DFT results

We ran WC on Si4Ta3 (space group I4/mmm, no. 139) and found that its formation energy per atom is -0.42 eV per atom.
When GeAsPSe glass (atomic ratio Ge:As:P:Se = 16:44:7:33) is calculated with r2SCAN with HSE06's shift (remark: a learned potential made the glass), the RI at 1550 nm is 3.278.
When Bi12CoO20 (space group I23) is calculated with r2SCAN+U, the shear modulus μ is 31.4 GPa, the modulus of elasticity in tension is 80.5 GPa, the Poisson ratio is 0.28, the crystal density is 9.06 g/cm3, the incompressibility K is 61.6 GPa and the A^U is 0.67.
When Au3In2Li3 (space group R3m, no. 160) is calculated with r²SCAN, the formation energy per atom is -0.49 eV per atom.
We ran r2SCAN+rVV10 on MgCdTe2 (space group Amm2) and found that its average on-site harmonic force constant for magnesium is 77 N/m, its average on-site harmonic force constant for cadmium is 76 N/m and its average on-site harmonic force constant for tellurium is 91 N/m.
When La5Mg2Mn3O15 (space group P-1) is calculated with r2SCAN+U, the energy above the convex hull is 1 meV per atom and the crystal density is 6.49 g/cm3.
We ran r2SCAN+rVV10 with HSE06 band edges on Co(Mg) in ordered Mg0.4Cd0.2Zn0.4Te (space group I-4m2, no. 119) and found that its number of unpaired electrons in the 0 charge state is 3 and its number of unpaired electrons in the -1 charge state is 2.
We ran r2SCAN with HSE06 band edges on Ni(Al) in B1 aluminum nitride (Δμ at the growth limit of lowest defect ΔHf) and found that its formation energy (EF = Eg/2) is 0.85 eV.
We ran r2SCAN+SOC on Mn2Se3S (space group P-3m1) and found that its S orbital moment for magnetization along the c axis is 0.003 μ_B and its μ_orb of S (spins ∥ a) is 0.002 μ_B.
We ran r²SCAN on Hf3Rh2Cu (space group P4/mmm) and found that its shear modulus μ is 43.4 GPa, its modulus of elasticity in tension is 120 GPa, its Poisson ratio is 0.38, its crystal density is 13.1 g/cm3, its incompressibility K is 171 GPa and its A^U is 1.4.
We ran r²SCAN on CuIr4La2Sb3 (space group P-4m2, no. 115) and found that its bulk elastic modulus is 148 GPa.
When As2CaHgSr (space group Cmc21, no. 36) is calculated with r2SCAN+rVV10 shifted to the HSE06 gap, the calculated onset–gap separation (E_onset − E_gap) is 0.20 eV, the energy at which direct absorption first reaches 10 per micrometre is 1.92 eV, the α at 589 nm (direct transitions only) is 13 per μm and the η_max of an ideal 0.5 μm thick solar cell (direct transitions only) is 22.1 %.
When γ-eucryptite (LiAlSiO4) (space group Pc) (at 300 K) is calculated with r²SCAN, the lattice thermal conductivity κL in the a direction is 6.6 W/(m·K), the lattice thermal conductivity along the b axis is 9.7 W/(m·K) and the κL,c is 7.6 W/(m·K).
When Nd on Ba's site in Ba4MgSi2N6 (space group Fddd) (site 16g at 0.12 0.12 0.29) is calculated with HSE06 (remark: further charges may be stable; 4f levels left out), the transition level ε(+1/0) measured from the VBM is 2.53 eV and the transition level ε(+1/0) measured down from the CBM is 0.02 eV.
We ran PBEsol on Na3NbS2Se2 (space group Cmm2, no. 35) (lattice parameters set to Ag3NbS2Se2 values) and found that its calculated Eg is 2.13 eV.
When GaPd2Pt5 (space group Pbam, no. 55) is calculated with r²SCAN, the ηQ(Pd) is 0.96, the modulus of the palladium nuclear quadrupole coupling e²Qq/h is 38.9 MHz, the frequency of the uppermost Pd NQR line is 10.4 MHz, the principal component of the electric field gradient at the gallium site is -2.67 ×10²¹ V/m² and the ηQ(Ga) is 0.59.
When B2Mg3O8Pd (space group C2/m, no. 12) is calculated with r²SCAN, the u_rms(Mg) along a at 298 K is 0.073 Å, the square root of the b-axis mean-square displacement of Mg at 298 K is 0.072 Å, the 298 K rms displacement ⟨u_c²⟩^(1/2) of magnesium atoms is 0.069 Å, the u_rms(Pd) along a at 298 K is 0.051 Å, the square root of the b-axis mean-square displacement of Pd at 298 K is 0.051 Å and the 298 K rms displacement ⟨u_c²⟩^(1/2) of palladium atoms is 0.050 Å.
When Ag7Mg2SbSn2 (space group Cmmm, no. 65) is calculated with r²SCAN, the width of the hyperbolic frequency range is 0.00 eV and the absorptive part ε2 of the interband dielectric function averaged from 800 to 2500 nm is 40.
We ran r²SCAN on AgO5PSn (space group C2/c, no. 15) and found that its P 3p PDOS per atom integrated over occupied states is 1.1, its normalized first moment of the occupied P 3p projected density of states about the VBM is -6.52 eV, its O 2p PDOS per atom integrated over occupied states is 5.0 and its normalized first moment of the occupied O 2p projected density of states about the VBM is -4.07 eV.
We ran PET-OMat-S (machine-learned potential) on infinite-layer CaCuO2 (ε_biax = +1.6% in the (110) plane) and found that its volume is 12.3 Å3/atom.
We ran HSE06 on ordered SnS0.4Se0.4Te0.2 (space group R3m, no. 160) (lattice parameters set to Ge5S2Se2Te values) and found that its density of electronic states g(E) within roughly 0.2 eV on either side of the Fermi level is 0.115 states/eV per atom.
When CsCaUI6 (space group P-31c) is calculated with r2SCAN+U, the modulus of the calcium nuclear quadrupole coupling e²Qq/h is 0.174 MHz, the frequency of the uppermost Ca NQR line is 0.037 MHz, the principal component of the electric field gradient at the iodine site is -11.9 ×10²¹ V/m², the ηQ(I) is 0.42, the modulus of the iodine nuclear quadrupole coupling e²Qq/h is 198 MHz and the frequency of the uppermost I NQR line is 57.4 MHz.
When In5Ir (space group Pmma, no. 51) is calculated with r²SCAN, the electronic density of states at the Fermi level N(EF) is 0.33 per eV per atom.
When GeHf3O8 (space group I-42m, no. 121) is calculated with r²SCAN (remark: signs depend on the cell's orientation), the electro-optical coefficient r41 is -1.50 pm/V and the electro-optical coefficient r63 is -1.08 pm/V.